| crystal | symmetry | method | result |
|---|---|---|---|
| Y2AlGe | Amm2 | DFT (PBE) | volume of the conventional unit cell (8 atoms) 191.4 Å³ |
| Nb₂Ir₃ | I4/mmm, no. 139 | DFT (r2SCAN) | volume of the conventional unit cell 161.1 Å³; number of atoms in the cell 10; volume per atom 16.11 Å³ |
| La2Ta2C3 | C2/m | optPBE-vdW | volume of the conventional unit cell (Z = 2) 248.8 Å³ |
| AlInGa₆Te₆Se₂ | Cm, no. 8 | PET-OMat-S+D3(BJ) (machine-learned potential) | volume of the conventional unit cell (32 atoms) 932.5 Å³ |
| CaS2 | Immm | DFT (PBEsol) | volume of the conventional unit cell 135.2 Å³; number of atoms in the cell 6 |
| In₂GaAlO₆ | P6̄m2, no. 187 | DFT (r2SCAN) | volume of the conventional unit cell 111.9 Å³; number of formula units Z 1; volume per atom 11.19 Å³ |
| MgScCu | Cmcm | DFT (PBEsol) | volume of the conventional unit cell 213.2 Å³; number of formula units Z 4 |
| niobium triselenide (NbSe₃) | P2₁/m, no. 11 | revPBE+D3 | volume of the conventional unit cell 483.1 Å³; number of formula units Z 6 |
| lanthanum(III) molybdate (La₂Mo₃O₁₂) | C2/c, no. 15 | hybrid DFT (HSE06) | volume of the conventional unit cell 1043 Å³; number of atoms in the cell 68 |
| RhPt₅ | Cmmm, no. 65 | r2SCAN+SOC | volume of the conventional unit cell 180.5 Å³; number of atoms in the cell 12 |
| MgCd2Zn4Te7 | R3m | MACE-MPA-0 (machine-learned potential) | volume of the conventional unit cell (hexagonal axes, Z = 3) 1363 Å³ |
| chromium(III) selenide (Cr₂Se₃) | R3̄, no. 148 | DFT (PBEsol) | volume of the conventional unit cell (hexagonal axes, Z = 6) 551.8 Å³ |
| DyPd₂Bi | Fm3̄m, no. 225 | DFT (r2SCAN) | volume of the conventional unit cell 325.8 Å³; number of formula units Z 4; volume per atom 20.36 Å³ |
| Cu₃PtCd₈ | Pm3̄m, no. 221 | DFT (r2SCAN) | volume of the conventional unit cell (Z = 1) 245.3 Å³ |
| VBSeS₃ | C2/m, no. 12 | r2SCAN+rVV10 | volume of the conventional unit cell 886.6 Å³; number of formula units Z 8 |
| MgMnTe₂ | Pna2₁, no. 33 | r2SCAN+rVV10 | volume of the conventional unit cell (Z = 4) 515.5 Å³ |